Calculated properties

We ran WC on ScAlSi [Cmcm] and found that its cell volume is 203.6 Å³ and its number of formula units Z is 4. We ran r²SCAN on Sr4AuGa [P4/mmm] and found that its cell volume is 221.4 Å³ and its number of atoms in the cell is 6. We ran PET-MAD-S 1.6 (machine-learned potential) on ZnSnF6 (zinc tin fluoride) [P312] and found that its cell volume is 101.3 Å³ and its number of formula units Z is 1. When ZnBi2SnO6 [R3] is calculated with GGA-PBE, the cell volume (hexagonal axes) is 430.3 Å³, the number of atoms in the cell is 30 and the volume per atom is 14.34 Å³. When Ca2Ir3Sn intermetallic [R-3m] is calculated with r²SCAN, the cell volume (hexagonal axes) is 346.3 Å³ and the number of atoms in the cell is 18. When K3YI6 [R-3] is calculated with rMS-RPBEl, the cell volume (hexagonal axes) is 1624 Å³, the number of atoms in the cell is 30 and the volume per atom is 54.12 Å³. When Au3Cl3F4 [P-1] is calculated with r²SCAN+rVV10, the cell volume (20 atoms) is 397.0 Å³ and the volume per atom is 19.85 Å³. We ran GGA-PBEsol on Zr2TiMo3N6 [P312] and found that its cell volume (12 atoms) is 125.2 Å³ and its volume per atom is 10.43 Å³. When Hf4O7(CO3) [P21] is calculated with r²SCAN, the cell volume is 347.7 Å³ and the number of formula units Z is 2. When Mo2Rh6Pt intermetallic [Fmmm] is calculated with r²SCAN, the cell volume is 512.6 Å³ and the number of formula units Z is 4. When Mo2C (molybdenum carbide) [P-3m1] is calculated with r²SCAN, the cell volume is 37.48 Å³, the number of atoms in the cell is 3 and the volume per atom is 12.49 Å³. We ran r²SCAN on K3Eu(BO3)2 [Pnnm] and found that its cell volume (Z = 2) is 364.3 Å³. When ZrSiSb [P4/nmm] is calculated with vdW-DF-cx, the cell volume is 120.0 Å³, the number of formula units Z is 2 and the volume per atom is 20.00 Å³. When NiFeAl2S5 [P2/m] is calculated with r²SCAN+rVV10, the cell volume is 1211 Å³, the number of atoms in the cell is 72 and the volume per atom is 16.82 Å³. When Ga2PAs [P3m1] is calculated with CHGNet 0.3.0 (machine-learned potential), the cell volume (4 atoms) is 88.21 Å³. When LTO La2NiO4 is calculated with r²SCAN+U, the cell volume is 382.2 Å³ and the number of atoms in the cell is 28.